Simulation summary

Zn2SnSiN4 (Pmn21), interstitial H, in the growth that favours it most; r2SCAN with HSE06 band edges; formation energy with the Fermi level at midgap: 0.87 eV
CaGa2Se4 (Fddd), Ga-site vacancy, Wyckoff site 32h, x = 0.08, y = 0.3, z = 0.25, growth conditions giving the lowest defect formation energy; r2SCAN with HSE06 band edges (remark: further charges may be stable); formation energy with the Fermi level at midgap: 1.56 eV
Li2In2SiSe6 (Cc), Mg-for-Li substitution, 4a site at x = 0.21, y = 0.3, z = 0.67, growth conditions giving the lowest defect formation energy; r2SCAN+rVV10 with HSE06 band edges (remark: further charges may be stable); formation energy with the Fermi level at midgap: 0.12 eV
BaZn3Sn4O12 (Im-3), F-for-O substitution, in the growth limit that most favours this defect; r2SCAN with HSE06 band edges; formation energy with the Fermi level at midgap: -0.56 eV